crystal & space group & method & density of electronic states g(E) within roughly 0.2 eV on either side of the Fermi level [states/eV per atom] & Fermi velocity averaged over the Fermi surface [10⁵ m/s] \\
\hline
rhombohedral tantalum titanium carbide TaTiC$_2$ & R-3m & LAK & 0.267 & 7.503 \\